At the rev-vdW-DF2 level, Al2GaB3N6 [P3m1] shows a conventional cell volume of 99.84 Å³ and a number of atoms in the cell of 12.
At the DFT-r2SCAN level, Cd2Sr [Imma] shows a conventional cell volume (Z = 4) of 347.2 Å³.
At the r²SCAN+SOC level, VTaTi2C2 [Cm] shows a conventional cell volume of 153.6 Å³, a number of formula units Z of 2 and a volume per atom of 12.80 Å³.
At the PET-OMAD-S (machine-learned potential) level, Mg5Se4Te [Imm2] shows a conventional cell volume of 548.8 Å³ and a number of formula units Z of 2.
According to PET-MAD-S 1.6+D3(BJ) (machine-learned potential), AgYBaSSe2 [Cmcm] has a conventional cell volume (24 atoms) of 614.1 Å³.
At the r²SCAN+rVV10 level, C8H15ClFNO4 [P-1] shows a conventional cell volume (60 atoms) of 545.4 Å³.
According to DFT-r2SCAN, Al2CaSe4 [P4/nbm] has a conventional cell volume (14 atoms) of 354.3 Å³.
According to DFT-r2SCAN, Ga5N2P2Sb [R3m] has a conventional cell volume (hexagonal axes, Z = 3) of 540.9 Å³.
According to DFT-r2SCAN, Li3LaCrN3 [R-3] has a conventional cell volume (hexagonal axes, Z = 6) of 538.1 Å³ and a volume per atom of 11.21 Å³.
According to DFT-PBE, SnGe2Si5C4 [Pm] has a conventional cell volume of 171.7 Å³, a number of formula units Z of 1 and a volume per atom of 14.31 Å³.
According to SevenNet-0 (machine-learned potential), CsPbF3 [I4/mcm] has a conventional cell volume (20 atoms) of 462.3 Å³.
At the PET-OMAD-S+D3(BJ) (machine-learned potential) level, ZrHfS2Se2 [P-3m1] shows a conventional cell volume of 128.3 Å³ and a number of formula units Z of 1.
According to DFT-r2SCAN, Fe4ZrSc2Ge4 [Immm] has a conventional cell volume (22 atoms) of 346.5 Å³ and a volume per atom of 15.75 Å³.
At the r²SCAN+rVV10 level, C10H22MgN4O16P4 [P-1] shows a conventional cell volume (57 atoms) of 511.9 Å³.
According to DFT (LDA), SnTi2S4Te2 [Cm] has a conventional cell volume (Z = 2) of 407.7 Å³.
At the r²SCAN+SOC level, Ta2Pt2AlIn [P-4m2] shows a conventional cell volume (6 atoms) of 114.9 Å³ and a volume per atom of 19.15 Å³.
According to DFT-r2SCAN, Fe3Hf2P [P63/mmc] has a conventional cell volume of 165.8 Å³ and a number of atoms in the cell of 12.
According to DFT-r2SCAN, Al8Pd3La3 [C2/m] has a conventional cell volume of 558.9 Å³ and a number of atoms in the cell of 28.
At the DFT-PBEsol level, wurtzite cadmium telluride [P63mc] shows a conventional cell volume (Z = 2) of 135.5 Å³.
According to DFT-PBEsol, Mg3La3Pt2Pd [P-62m] has a conventional cell volume of 205.6 Å³, a number of formula units Z of 1 and a volume per atom of 22.85 Å³.
At the DFT-HSE06 level, Fe2O3 (ferric oxide) [R-3c] shows a conventional cell volume (hexagonal axes, Z = 6) of 260.5 Å³.
According to DFT-r2SCAN, HfTiO4 (hafnium titanate) [C2/m] has a conventional cell volume (24 atoms) of 307.0 Å³ and a volume per atom of 12.79 Å³.
According to PBE+U, Ti2CrFeO6 [P1] has a conventional cell volume of 110.7 Å³, a number of atoms in the cell of 10 and a volume per atom of 11.07 Å³.
According to DFT-HSE06, wolframite InTaO4 [P2/c] has a conventional cell volume (12 atoms) of 145.1 Å³.
At the DFT-r2SCAN level, Cd4RbAs3 [R-3m] shows a conventional cell volume (hexagonal axes, 24 atoms) of 655.7 Å³.
At the DFT-r2SCAN level, rhombohedral calcium uranate shows a conventional cell volume (hexagonal axes) of 229.0 Å³ and a number of formula units Z of 3.
At the DFT-r2SCAN level, Hf5Si3 [I4/mcm] shows a conventional cell volume (32 atoms) of 583.7 Å³.
According to DFT-HSE06, CsKHgPb [Ama2] has a conventional cell volume of 718.0 Å³ and a number of formula units Z of 4.
According to DFT (LDA), Ga4InSb3As2 [R3m] has a conventional cell volume (hexagonal axes) of 809.6 Å³, a number of atoms in the cell of 30 and a volume per atom of 26.99 Å³.
According to DFT-r2SCAN, SnInTe [R-3m] has a conventional cell volume (hexagonal axes) of 667.6 Å³ and a number of formula units Z of 6.
At the r²SCAN+U level, FeCo3Cs2F12 [R-3m] shows a conventional cell volume (hexagonal axes, Z = 3) of 842.9 Å³.
According to DFT-r2SCAN, GaZnHf4 [I422] has a conventional cell volume of 233.2 Å³ and a number of formula units Z of 2.